First-principles data

Formula & Space group & Functional & Result \\
\hline
HgCd₂S₃ & Cmc2₁ & r2SCAN+rVV10 & bulk modulus 62 GPa \\
Sc2ZrAl5 & I4/mmm & r²SCAN & mean Bader charge (Sc) 1.18 e; mean Bader charge (Zr) 0.88 e; mean Bader charge (Al) -0.65 e \\